* C$_{14}$H$_{16}$N$_4$O$_3$ (P$\bar{1}$): r²SCAN+rVV10 mean electron mass 5.80 electron masses
* Y$_5$Si$_3$C (P6$_3$/mcm): r²SCAN wavelength (dip in reflectance) 690 nm, reflectance (dip in reflectance) 41 %
* Sc$_5$Co$_2$ (C2/c): r²SCAN calculated band gap 0.0 eV
* cubic HfN(100) on TiO$_2$(100) [P4$_2$/mnm]: r²SCAN+rVV10 (remark: this method failed a lab check: work of separation) work of separation 1.92 J/m²